With HSE06, we obtain for Ga3NPAs (Imm2) a calculated smallest valence-to-conduction band gap at the same k-point of 0.625 eV.